Ag1 Au1 F6 Ni1 (P-31c) by r2SCAN+U => constant-volume heat capacity at 50 K 54.0 J/(mol K), constant-volume heat capacity at 100 K 111.6 J/(mol K), constant-volume heat capacity at 200 K 176.4 J/(mol K), constant-volume heat capacity at 298 K 199.8 J/(mol K), constant-volume heat capacity at 600 K 217.8 J/(mol K), constant-volume heat capacity at 1000 K 222.3 J/(mol K)
B1 Ba3 O3 Sb1 (P6<sub>3</sub>/mmc) by r2SCAN+rVV10 => constant-volume heat capacity at 50 K 65.6 J/(mol K), constant-volume heat capacity at 100 K 112.0 J/(mol K), constant-volume heat capacity at 200 K 144.0 J/(mol K), constant-volume heat capacity at 298 K 160.0 J/(mol K), constant-volume heat capacity at 600 K 183.2 J/(mol K), constant-volume heat capacity at 1000 K 192.8 J/(mol K)
Mg1 O24 Pt3 S6 (R3) by DFT-r2SCAN => constant-volume heat capacity at 50 K 99 J/(mol K), constant-volume heat capacity at 100 K 235 J/(mol K), constant-volume heat capacity at 200 K 418 J/(mol K), constant-volume heat capacity at 298 K 541 J/(mol K), constant-volume heat capacity at 600 K 724 J/(mol K), constant-volume heat capacity at 1000 K 796 J/(mol K)
vimsite (calcium metaborate dihydrate) (CaB2O2(OH)4) by DFT-r2SCAN => constant-volume heat capacity at 50 K 17 J/(mol K), constant-volume heat capacity at 100 K 52 J/(mol K), constant-volume heat capacity at 200 K 112 J/(mol K), constant-volume heat capacity at 298 K 159 J/(mol K), constant-volume heat capacity at 600 K 237 J/(mol K), constant-volume heat capacity at 1000 K 273 J/(mol K)
Ba1 Ca1 Fe4 O7 (Cc) by r2SCAN+U => constant-volume heat capacity at 50 K 58 J/(mol K), constant-volume heat capacity at 100 K 130 J/(mol K), constant-volume heat capacity at 200 K 218 J/(mol K), constant-volume heat capacity at 298 K 263 J/(mol K), constant-volume heat capacity at 600 K 306 J/(mol K), constant-volume heat capacity at 1000 K 317 J/(mol K)
Ag1 Bi1 S3 Sn1 (P2<sub>1</sub>/m) by r2SCAN+rVV10 => constant-volume heat capacity at 50 K 66.0 J/(mol K), constant-volume heat capacity at 100 K 108.6 J/(mol K), constant-volume heat capacity at 200 K 136.2 J/(mol K), constant-volume heat capacity at 298 K 143.4 J/(mol K), constant-volume heat capacity at 600 K 148.2 J/(mol K), constant-volume heat capacity at 1000 K 148.8 J/(mol K)
Zr3Te (I-4) by DFT-r2SCAN => constant-volume heat capacity at 50 K 32.4 J/(mol K), constant-volume heat capacity at 100 K 70.0 J/(mol K), constant-volume heat capacity at 200 K 90.8 J/(mol K), constant-volume heat capacity at 298 K 95.6 J/(mol K), constant-volume heat capacity at 600 K 98.8 J/(mol K), constant-volume heat capacity at 1000 K 99.2 J/(mol K)
Cu1 O7 Se2 V1 (P2<sub>1</sub>/c) by r2SCAN+rVV10 => constant-volume heat capacity at 50 K 34 J/(mol K), constant-volume heat capacity at 100 K 90 J/(mol K), constant-volume heat capacity at 200 K 164 J/(mol K), constant-volume heat capacity at 298 K 205 J/(mol K), constant-volume heat capacity at 600 K 251 J/(mol K), constant-volume heat capacity at 1000 K 265 J/(mol K)
MgTe2O5 (Pbcn) by DFT-r2SCAN => constant-volume heat capacity at 50 K 30.4 J/(mol K), constant-volume heat capacity at 100 K 72.8 J/(mol K), constant-volume heat capacity at 200 K 127.2 J/(mol K), constant-volume heat capacity at 298 K 156.0 J/(mol K), constant-volume heat capacity at 600 K 185.6 J/(mol K), constant-volume heat capacity at 1000 K 194.4 J/(mol K)
Ba(NH3)(BH4)2 (Pnma) by DFT-r2SCAN => constant-volume heat capacity at 50 K 36 J/(mol K), constant-volume heat capacity at 100 K 82 J/(mol K), constant-volume heat capacity at 200 K 134 J/(mol K), constant-volume heat capacity at 298 K 164 J/(mol K), constant-volume heat capacity at 600 K 231 J/(mol K), constant-volume heat capacity at 1000 K 286 J/(mol K)
Pt3Cd (Cmmm) by DFT-r2SCAN => constant-volume heat capacity at 50 K 44.4 J/(mol K), constant-volume heat capacity at 100 K 78.0 J/(mol K), constant-volume heat capacity at 200 K 93.6 J/(mol K), constant-volume heat capacity at 298 K 96.8 J/(mol K), constant-volume heat capacity at 600 K 99.2 J/(mol K), constant-volume heat capacity at 1000 K 99.6 J/(mol K)
Sr2ScAlO5 (Ima2) by DFT-r2SCAN => constant-volume heat capacity at 50 K 30.6 J/(mol K), constant-volume heat capacity at 100 K 80.1 J/(mol K), constant-volume heat capacity at 200 K 143.1 J/(mol K), constant-volume heat capacity at 298 K 175.5 J/(mol K), constant-volume heat capacity at 600 K 208.8 J/(mol K), constant-volume heat capacity at 1000 K 218.7 J/(mol K)
Ag2 Ba1 Mn1 S4 (I222) by DFT-r2SCAN => constant-volume heat capacity at 50 K 81.6 J/(mol K), constant-volume heat capacity at 100 K 135.2 J/(mol K), constant-volume heat capacity at 200 K 176.0 J/(mol K), constant-volume heat capacity at 298 K 188.0 J/(mol K), constant-volume heat capacity at 600 K 196.8 J/(mol K), constant-volume heat capacity at 1000 K 198.4 J/(mol K)
stannite-type copper zinc germanium selenide (Cu2ZnGeSe4) by DFT-r2SCAN => constant-volume heat capacity at 50 K 68.0 J/(mol K), constant-volume heat capacity at 100 K 134.4 J/(mol K), constant-volume heat capacity at 200 K 178.4 J/(mol K), constant-volume heat capacity at 298 K 189.6 J/(mol K), constant-volume heat capacity at 600 K 196.8 J/(mol K), constant-volume heat capacity at 1000 K 198.4 J/(mol K)
X1-neodymium monosilicate (Nd2SiO5) by DFT-r2SCAN => constant-volume heat capacity at 50 K 24.8 J/(mol K), constant-volume heat capacity at 100 K 64.8 J/(mol K), constant-volume heat capacity at 200 K 118.4 J/(mol K), constant-volume heat capacity at 298 K 146.4 J/(mol K), constant-volume heat capacity at 600 K 180.8 J/(mol K), constant-volume heat capacity at 1000 K 192.0 J/(mol K)
Fe1 O6 Rh1 Sr3 (R-3c) by r2SCAN+U => constant-volume heat capacity at 50 K 35 J/(mol K), constant-volume heat capacity at 100 K 103 J/(mol K), constant-volume heat capacity at 200 K 188 J/(mol K), constant-volume heat capacity at 298 K 226 J/(mol K), constant-volume heat capacity at 600 K 260 J/(mol K), constant-volume heat capacity at 1000 K 270 J/(mol K)